{"compound": "Ta2HfBa3Se9", "space_group": "P6_3/mmc, No. 194", "system": "gap: HSE06, wavelength: 248, period: 100, width: 30, height: 150", "method": "r2SCAN+U with the gap of HSE06, with independent particles", "refractive index n of the film at 248 nm": 2.36, "extinction coefficient κ of the film at a wavelength of 248 nm": 1.37}